Computed values

[r²SCAN+rVV10] As2 Ge5 Te8 in P-3m1, trigonal: visible light transmission (VLT) at 10 nm film thickness = 8 %, −ε_1/ε_2 at 1550 nm = 0.00, 1550 nm reflectivity = 72 %, reflectivity difference ΔR between polarisations at λ = 1550 nm = 2 points